DFT results

| formula | symmetry | method | remark | ΔHf [eV/atom] |
|---|---|---|---|---|
| orthorhombic SrPd3Ge | Imma, #74 | r2SCAN | - | -0.6 |
| MoPd2Au | P4/mmm | r2SCAN | - | -0.1 |
| monoclinic Sr3Ag9S8 | Pc, #7 | r2SCAN | - | -0.8 |
| HfTiTe2 | P-62m | LDA | doubtful: it includes the strain energy of another functional's geometry | -0.7 |